Calculated properties

Task: estimate the MACE-MPA-0 (machine-learned potential) result for hexagonal lanthanum scandate (LaScO3) (No. 194).
Answer: cell volume (10 atoms) 152.4 Å³ and volume per atom 15.24 Å³

Task: estimate the r²SCAN+D3(BJ) result for trigonal Ag2TeI6 (No. 162).
Answer: volume of the unit cell (9 atoms) 326.2 Å³